DFT results

DFT (r2SCAN) run on Cu4 Y1 Zn1 (space group #187) finished: electrical resistivity due to phonon scattering at 300 K in the direction of highest conductivity, calculated with r²SCAN = 12.28 micro-ohm cm
DFT (r2SCAN) run on Hf1 Pb4 Pd15 (space group #123) finished: electrical resistivity due to phonon scattering at 300 K in the direction of highest conductivity, calculated with r²SCAN = 35.89 micro-ohm cm